First-principles data

compound, symmetry, case, method, result
TiV2N (001) surface, No. 129, "TiN-terminated, with V beneath", r2SCAN, "shift of the outer N atoms toward the vacuum, relative to the slab midplane 0.08 angstrom; shift of the outer Ti atoms toward the vacuum, relative to the slab midplane -0.15 angstrom"
Sb3Se4 (20-1) surface, No. 12, "Sb-terminated, with Se beneath", r2SCAN+rVV10, "shift of the outer Sb atoms toward the vacuum, relative to the slab midplane 0.03 angstrom"
CaP4, P21/c, "(001) surface, ending in half a plane of Ca over P", r2SCAN, "shift of the outer Ca atoms toward the vacuum, relative to the slab midplane -0.79 angstrom"
LiSbF4 (lithium tetrafluoroantimonate), No. 198, "(110) facet, F-terminated, with Li beneath", r2SCAN, "shift of the outer F atoms toward the vacuum, relative to the slab midplane 0.41 angstrom"
La2PtAs2, P63/mmc, "(10-12) surface, ending in La over half a plane of Pt and As", r2SCAN+rVV10, "shift of the outer La atoms toward the vacuum, relative to the slab midplane -0.28 angstrom"
IrAl3 (10-11) surface, No. 194, "Al-terminated, with 2 Al beneath", r2SCAN, "shift of the outer Al atoms toward the vacuum, relative to the slab midplane -0.14 angstrom"
LiYSiO4 (12-1) surface, No. 14, "O-terminated, with O and 2 O beneath", r2SCAN, "shift of the outer O atoms toward the vacuum, relative to the slab midplane -0.07 angstrom"
Zr8ON2, C2/m, "(100) surface, ending in Zr over Zr3N", r2SCAN, "shift of the outer Zr atoms toward the vacuum, relative to the slab midplane -0.04 angstrom"
YOF (yttrium oxyfluoride), No. 62, "(100) facet, F-terminated, with Y beneath", r2SCAN, "shift of the outer F atoms toward the vacuum, relative to the slab midplane 0.09 angstrom"
NiSeO4 (nickel selenate), No. 63, "(001) facet, terminated by half a layer of Ni, with O beneath", r2SCAN+U, "shift of the outer Ni atoms toward the vacuum, relative to the slab midplane -0.40 angstrom"
Sr3NiScO6 (010) surface, No. 15, "terminated by 2 Sr, with 2 O beneath", r2SCAN+U, "shift of the outer Sr atoms toward the vacuum, relative to the slab midplane -0.21 angstrom"
La3Co2Ga3 (001) surface, No. 12, "terminated by half a layer of Ga, with La beneath", r2SCAN, "shift of the outer Ga atoms toward the vacuum, relative to the slab midplane -0.20 angstrom"